First-principles data

At the isotropic Eliashberg theory in PBEsol level, SrLaTl2 (Fm-3m, #225) shows a superconducting transition temperature from isotropic Eliashberg theory of 2.4 K.
According to isotropic Eliashberg theory in r²SCAN, Mg2IrH2 (Cmmm, #65) has a superconducting transition temperature from isotropic Eliashberg theory of 0.0 K.
According to isotropic Eliashberg theory in PBEsol, TiMo (Cmmm, #65) has a superconducting transition temperature from isotropic Eliashberg theory of 6.5 K. As measured, Ti0.5Mo0.5 (alloy, β, Im-3m) has a superconducting temperature of 1.8 K (polycrystal, quenched from 1100 °C, magnetic).
At the isotropic Eliashberg theory in PBEsol level, α2-Ti3Al shows a superconducting transition temperature from isotropic Eliashberg theory of 0.0 K.
According to isotropic Eliashberg theory in PBEsol, Rh2ZnB2 (I4/mmm, #139) has a superconducting transition temperature from isotropic Eliashberg theory of 0.0 K.
According to isotropic Eliashberg theory in PBEsol, LuAgPb (P6_3mc, #186) has a superconducting transition temperature from isotropic Eliashberg theory of 0.0 K.
At the isotropic Eliashberg theory in PBEsol level, Hf2Nb5Pt (P4/mmm, #123) shows a superconducting transition temperature from isotropic Eliashberg theory of 6.2 K.
According to isotropic Eliashberg theory in r²SCAN, ScPdIn (P-62m, #189) has a superconducting transition temperature from isotropic Eliashberg theory of 0.4 K.
At the isotropic Eliashberg theory in PBEsol level, LaZn2 (Imma, #74) shows a superconducting transition temperature from isotropic Eliashberg theory of 3.9 K.
At the isotropic Eliashberg theory in PBEsol level, YIr2Al (R-3m, #166) shows a superconducting transition temperature from isotropic Eliashberg theory of 0.9 K.
At the isotropic Eliashberg theory in PBEsol level, PdCuH (P4/mmm, #123) shows a superconducting transition temperature from isotropic Eliashberg theory of 0.0 K.
According to isotropic Eliashberg theory in r²SCAN, PtCuSb (F-43m, #216) has a superconducting transition temperature from isotropic Eliashberg theory of 3.2 K.
According to isotropic Eliashberg theory in PBEsol, Sc5S4 (P-3m1, #164) has a superconducting transition temperature from isotropic Eliashberg theory of 2.9 K.
According to isotropic Eliashberg theory in PBEsol, La2AcIn (P4/mmm) has a superconducting transition temperature from isotropic Eliashberg theory of 8.4 K.
According to isotropic Eliashberg theory in PBEsol, Zr6MoBi2 (P-62m) has a superconducting transition temperature from isotropic Eliashberg theory of 1.2 K.
At the isotropic Eliashberg theory in PBEsol level, AcRuH3 (Pm-3m, #221) shows a superconducting transition temperature from isotropic Eliashberg theory of 2.6 K.